Computed values

Within LDA, Cd at the Cu position (next to 6 Ag and 6 Cu) in Cu3Ag2 [P42/m] (1 in 18) (remark: doubtful: it includes the strain energy of another functional's geometry) is found to have a substitution energy of -0.1 eV.